Calculated properties

tetragonal VWCr (space group I4mm) was studied in r2SCAN meta-GGA, where its Drude plasma frequency equals 6.14 eV, its v_F,rms equals 6.97 ×10⁵ m/s, its bulk resistivity × electron mean free path equals 9.37 ×10⁻¹⁶ Ω m², its ω_p,min equals 5.62 eV, its maximum Drude plasma frequency equals 6.38 eV and its electrical resistivity times electron mean free path (ρ·λ) for transport along the best axis equals 8.69 ×10⁻¹⁶ Ω m².
tetragonal ScZr2NbO (space group P4/mmm) was studied in r2SCAN meta-GGA, where its Drude plasma frequency equals 4.46 eV, its v_F,rms equals 4.63 ×10⁵ m/s, its bulk resistivity × electron mean free path equals 12.0 ×10⁻¹⁶ Ω m², its ω_p,min equals 4.39 eV, its maximum Drude plasma frequency equals 4.59 eV and its electrical resistivity times electron mean free path (ρ·λ) for transport along the best axis equals 12.0 ×10⁻¹⁶ Ω m².
hexagonal CsEuS2 (space group P63/mmc) was studied in r2SCAN+rVV10, where its Drude plasma frequency equals 1.15 eV, its v_F,rms equals 1.40 ×10⁵ m/s, its bulk resistivity × electron mean free path equals 65.4 ×10⁻¹⁶ Ω m², its ω_p,min equals 0.36 eV, its maximum Drude plasma frequency equals 1.39 eV and its electrical resistivity times electron mean free path (ρ·λ) for transport along the best axis equals 47.2 ×10⁻¹⁶ Ω m².
Within r2SCAN meta-GGA, tetragonal CrCo14Ni (space group P4/mmm) is found to have a Drude plasma frequency of 4.69 eV, a v_F,rms of 3.72 ×10⁵ m/s, a bulk resistivity × electron mean free path of 9.67 ×10⁻¹⁶ Ω m², an ω_p,min of 4.46 eV, a maximum Drude plasma frequency of 4.80 eV and an electrical resistivity times electron mean free path (ρ·λ) for transport along the best axis of 9.39 ×10⁻¹⁶ Ω m².
Within r2SCAN+U, tetragonal BaGdCo2O5 (space group P4/mmm) is found to have a Drude plasma frequency of 2.58 eV, a v_F,rms of 5.85 ×10⁵ m/s, a bulk resistivity × electron mean free path of 43.8 ×10⁻¹⁶ Ω m², an ω_p,min of 0.13 eV, a maximum Drude plasma frequency of 3.16 eV and an electrical resistivity times electron mean free path (ρ·λ) for transport along the best axis of 29.2 ×10⁻¹⁶ Ω m².
rhombohedral La8Te4SeS3 (space group R-3m) was studied in r2SCAN+rVV10, where its Drude plasma frequency equals 2.17 eV, its v_F,rms equals 3.98 ×10⁵ m/s, its bulk resistivity × electron mean free path equals 43.9 ×10⁻¹⁶ Ω m², its ω_p,min equals 1.29 eV, its maximum Drude plasma frequency equals 2.50 eV and its electrical resistivity times electron mean free path (ρ·λ) for transport along the best axis equals 33.8 ×10⁻¹⁶ Ω m².
orthorhombic Sr2AuUS5 (space group Cmc21) was studied in r2SCAN meta-GGA, where its Drude plasma frequency equals 1.28 eV, its v_F,rms equals 2.15 ×10⁵ m/s, its bulk resistivity × electron mean free path equals 73.0 ×10⁻¹⁶ Ω m², its ω_p,min equals 0.09 eV, its maximum Drude plasma frequency equals 1.77 eV and its electrical resistivity times electron mean free path (ρ·λ) for transport along the best axis equals 35.4 ×10⁻¹⁶ Ω m².
Within r2SCAN+rVV10, monoclinic Ba2La3Te6 (space group C2/m) is found to have a Drude plasma frequency of 2.15 eV, a v_F,rms of 4.61 ×10⁵ m/s, a bulk resistivity × electron mean free path of 49.9 ×10⁻¹⁶ Ω m², an ω_p,min of 2.02 eV, a maximum Drude plasma frequency of 2.27 eV and an electrical resistivity times electron mean free path (ρ·λ) for transport along the best axis of 45.1 ×10⁻¹⁶ Ω m².
LaMgPt2Ga (space group I-4m2) was studied in r2SCAN meta-GGA, where its Drude plasma frequency equals 4.75 eV, its v_F,rms equals 5.74 ×10⁵ m/s, its bulk resistivity × electron mean free path equals 13.0 ×10⁻¹⁶ Ω m², its ω_p,min equals 4.22 eV, its maximum Drude plasma frequency equals 5.00 eV and its electrical resistivity times electron mean free path (ρ·λ) for transport along the best axis equals 11.2 ×10⁻¹⁶ Ω m².
Within r2SCAN meta-GGA, hexagonal Ca2Si (space group P63/mmc) is found to have a Drude plasma frequency of 1.17 eV, a v_F,rms of 4.59 ×10⁵ m/s, a bulk resistivity × electron mean free path of 173 ×10⁻¹⁶ Ω m², an ω_p,min of 1.12 eV, a maximum Drude plasma frequency of 1.27 eV and an electrical resistivity times electron mean free path (ρ·λ) for transport along the best axis of 160 ×10⁻¹⁶ Ω m².
rhombohedral Ba3Pt7B2 (space group R-3m) was studied in r2SCAN meta-GGA, where its Drude plasma frequency equals 2.95 eV, its v_F,rms equals 5.37 ×10⁵ m/s, its bulk resistivity × electron mean free path equals 31.5 ×10⁻¹⁶ Ω m², its ω_p,min equals 2.34 eV, its maximum Drude plasma frequency equals 3.89 eV and its electrical resistivity times electron mean free path (ρ·λ) for transport along the best axis equals 19.7 ×10⁻¹⁶ Ω m².
Within r2SCAN meta-GGA, CaAg3Zn (space group I4mm) is found to have a Drude plasma frequency of 5.77 eV, a v_F,rms of 8.32 ×10⁵ m/s, a bulk resistivity × electron mean free path of 13.5 ×10⁻¹⁶ Ω m², an ω_p,min of 5.53 eV, a maximum Drude plasma frequency of 6.23 eV and an electrical resistivity times electron mean free path (ρ·λ) for transport along the best axis of 11.9 ×10⁻¹⁶ Ω m².
Within r2SCAN meta-GGA, tetragonal ZrMnFeP2 (space group I-4m2) is found to have a Drude plasma frequency of 3.79 eV, a v_F,rms of 3.60 ×10⁵ m/s, a bulk resistivity × electron mean free path of 13.5 ×10⁻¹⁶ Ω m², an ω_p,min of 3.37 eV, a maximum Drude plasma frequency of 4.51 eV and an electrical resistivity times electron mean free path (ρ·λ) for transport along the best axis of 10.8 ×10⁻¹⁶ Ω m².
1T-Ta2CS2 (space group P-3m1) was studied in r2SCAN+rVV10, where its Drude plasma frequency equals 4.17 eV, its v_F,rms equals 6.45 ×10⁵ m/s, its bulk resistivity × electron mean free path equals 19.7 ×10⁻¹⁶ Ω m², its ω_p,min equals 1.03 eV, its maximum Drude plasma frequency equals 5.05 eV and its electrical resistivity times electron mean free path (ρ·λ) for transport along the best axis equals 13.5 ×10⁻¹⁶ Ω m².
Ir3Te2Se4 (space group C2/m) was studied in r2SCAN meta-GGA, where its Drude plasma frequency equals 2.05 eV, its v_F,rms equals 3.26 ×10⁵ m/s, its bulk resistivity × electron mean free path equals 43.2 ×10⁻¹⁶ Ω m², its ω_p,min equals 1.18 eV, its maximum Drude plasma frequency equals 2.50 eV and its electrical resistivity times electron mean free path (ρ·λ) for transport along the best axis equals 27.7 ×10⁻¹⁶ Ω m².
Within r2SCAN meta-GGA, orthorhombic Cu5PdS4 (space group Pmmn) is found to have a Drude plasma frequency of 2.87 eV, a v_F,rms of 3.24 ×10⁵ m/s, a bulk resistivity × electron mean free path of 19.9 ×10⁻¹⁶ Ω m², an ω_p,min of 2.55 eV, a maximum Drude plasma frequency of 3.19 eV and an electrical resistivity times electron mean free path (ρ·λ) for transport along the best axis of 15.8 ×10⁻¹⁶ Ω m².